DFT results

Calculations on Al2Ge4O11 (P-1) with SevenNet-l3i5+D3(BJ) (machine-learned potential) yield a minimum optical phonon frequency ω_min at the Γ point (imaginary modes negative) of 62.57 cm-1.
With PET-OMAD-S (machine-learned potential), we obtain for GaAlS2Se (Cm) (+0.5% equibiaxial strain in (100)) a minimum optical phonon frequency ω_min at the Γ point (imaginary modes negative) of 77.85 cm-1.
Calculations on Sc2InGaO6 (P-3m1) (-3% uniaxial strain along [0001], other dimensions held) with DFT (r2SCAN) yield a minimum optical phonon frequency ω_min at the Γ point (imaginary modes negative) of 83.51 cm-1.
Calculations on MgCd2Hg2Se5 (I-4m2) (-3.6% uniaxial deformation along [110], cell otherwise fixed) with DFT-PBEsol yield a minimum optical phonon frequency ω_min at the Γ point (imaginary modes negative) of 12.52 cm-1.